## WMoC2 in Imm2
r2SCAN+rVV10 results
conventional cell volume (16 atoms): 165.2 Å³

## YScAl2O6 in Pmc21
r²SCAN results
unit cell volume: 195.2 Å³
number of formula units Z: 2
volume per atom: 9.760 Å³

## Hf6Al2O in P-3m1
vdW-DF3-opt1 results
unit cell volume: 163.3 Å³
number of atoms in the cell: 9

## MgCr3N4 in P21/m
r²SCAN results
conventional cell volume: 143.7 Å³
number of atoms in the cell: 16